DFT results

* B2 FeTi: r²SCAN volume of the conventional unit cell 25.36 Å³, number of formula units Z 1
* cubic AlIrSrTi [F-43m]: N12 volume of the conventional unit cell 286.8 Å³, number of formula units Z 4, volume per atom 17.93 Å³
* pyrochlore cadmium osmate: r²SCAN volume of the conventional unit cell (88 atoms) 1060 Å³
* tetragonal Re3Ti5 [P4/mmm]: r2SCAN+SOC volume of the conventional unit cell (8 atoms) 125.5 Å³, volume per atom 15.69 Å³
* cubic C3La4 [I-43d]: PBEsol volume of the conventional unit cell 570.2 Å³, number of atoms in the cell 28
* matlockite-type bismuth(III) oxyiodide: vdW-DF2 volume of the conventional unit cell 167.0 Å³, number of atoms in the cell 6
* cubic BF4IPb [F-43m]: PBE volume of the conventional unit cell 500.4 Å³, number of formula units Z 4, volume per atom 17.87 Å³
* VMoSe3Te [P3m1]: rev-vdW-DF2 volume of the conventional unit cell 128.2 Å³, number of atoms in the cell 6
* cubic Mg4O8SiSn [F-43m]: SOGGA11 volume of the conventional unit cell 598.0 Å³, number of formula units Z 4
* InGaSSe [Cm]: PBE+D3(BJ) volume of the conventional unit cell (32 atoms) 810.3 Å³
* tetragonal Al4AuSi [P4/mmm]: HSE06 volume of the conventional unit cell 108.6 Å³, number of atoms in the cell 6
* Au2CaSnS3Te [Cm]: PET-MAD-S 1.6 (machine-learned potential) volume of the conventional unit cell 429.5 Å³, number of formula units Z 2, volume per atom 26.84 Å³
* tetragonal ordered Hf0.5Zr0.5H2 [P4/mmm]: OFR2 volume of the conventional unit cell 52.33 Å³, number of atoms in the cell 6
* trigonal Cr2Ge2O5 [P-3m1]: rev-vdW-DF2 volume of the conventional unit cell 104.4 Å³, number of atoms in the cell 9
* tetragonal Pb3Se5Sn2 [I4/mmm]: r²SCAN volume of the conventional unit cell 572.9 Å³, number of atoms in the cell 20
* orthorhombic Al4CuNi2Pt [Amm2]: r²SCAN volume of the conventional unit cell (Z = 2) 203.1 Å³
* cubic CaO6PbSn2 [Fm-3m]: r²SCAN volume of the conventional unit cell (Z = 4) 532.8 Å³
* trigonal Hg3S2Se [P3m1]: Stillinger-Weber (force field) volume of the conventional unit cell (Z = 1) 156.5 Å³
* tetragonal CoMo4Nb6Ru [I4/mmm]: HSE06 volume of the conventional unit cell 386.6 Å³, number of atoms in the cell 24
* HfCu2Zn [P4/mmm]: LDA volume of the conventional unit cell 57.03 Å³, number of atoms in the cell 4
* rhombohedral Cl3RhTe6 [R-3c]: r2SCAN+rVV10 volume of the conventional unit cell (hexagonal axes, 60 atoms) 1681 Å³
* tetragonal Fe9S4Se4 [I4/mmm]: SevenNet-l3i5 (machine-learned potential) volume of the conventional unit cell 507.2 Å³, number of atoms in the cell 34, volume per atom 14.92 Å³
* monoclinic HfPtSe6Te [P2_1/m]: r2SCAN+rVV10 volume of the conventional unit cell (18 atoms) 448.6 Å³
* B1 cadmium(II) telluride: PBE volume of the conventional unit cell (8 atoms) 230.6 Å³